Crystal & Symmetry & Method & Volume of the unit cell [Å³] & Number of atoms in the cell \\
\hline
Ti3Nb2B6 & Cmmm & r2SCAN meta-GGA & 227.3 & 22 \\